DFT results

| Formula | Space group | Theory | Magnetic moment [μB per formula unit] |
|---|---|---|---|
| RbAgSe | P63/mmc | DFT-PBE | 0.00 |